Simulation summary

DFT (r2SCAN) predicts that the 2p core orbital of phosphorus in Nb2P4O15 (space group P21) (reference: CoP, in space group 62) has a binding energy from the valence band top of 131.48 eV, a binding energy shift of 1.98 eV, an initial state part of the shift of -0.78 eV and a screening part of the shift of 2.76 eV.

hybrid DFT (HSE06) gives the 1s core orbital of oxygen in barium tetratitanate (space group Pmmn) a binding energy from the valence band top of 526.26 eV.

hybrid DFT (HSE06) predicts that the 1s core orbital of oxygen in γ-MoBi2O6 has a binding energy from the valence band top of 526.90 eV.

hybrid DFT (HSE06) gives the 1s core orbital of oxygen in γ-manganese dioxide (space group C2/m) a binding energy from the valence band top of 526.93 eV.

DFT (r2SCAN) predicts that the 1s core orbital of oxygen in zinc gallate spinel (reference: IrO2, in space group 136) has a binding energy from the valence band top of 528.39 eV, a binding energy shift of -1.61 eV, an initial state part of the shift of -3.33 eV and a screening part of the shift of 1.73 eV.

r2SCAN+U gives the 1s core orbital of oxygen in MgCrVP2O8F2 (space group P-1) a binding energy from the valence band top of 530.59 eV.

hybrid DFT (HSE06) predicts that the 4f7/2 core orbital of hafnium in t-hafnium oxide has a binding energy from the valence band top of 13.54 eV.

DFT (r2SCAN) gives the 1s core orbital of oxygen in C9H15GdO12 (space group Cc) (reference: IrO2, in space group 136) a binding energy from the valence band top of 530.22 eV, a binding energy shift of 0.22 eV, an initial state part of the shift of -2.73 eV and a screening part of the shift of 2.96 eV.

DFT (r2SCAN) predicts that the 2p core orbital of calcium in Co2CaTlCl8 (space group P-1) (reference: calcium, in space group 225) has a binding energy from the valence band top of 345.30 eV, a binding energy shift of -0.90 eV, an initial state part of the shift of -2.72 eV and a screening part of the shift of 1.82 eV.

DFT (r2SCAN) gives the 3d core orbital of cadmium in Cd2MgSe2S (space group Cmc21) (reference: cadmium, in space group 194) a binding energy from the valence band top of 404.04 eV, a binding energy shift of -1.16 eV, an initial state part of the shift of -2.30 eV and a screening part of the shift of 1.15 eV.

hybrid DFT (HSE06) predicts that the 3d5/2 core orbital of tin in SnCa6O8 (space group Fm-3m) has a binding energy from the valence band top of 480.45 eV.

hybrid DFT (HSE06) predicts that the 1s core orbital of oxygen in defect spinel Ti3Zn2O8 has a binding energy from the valence band top of 526.37 eV.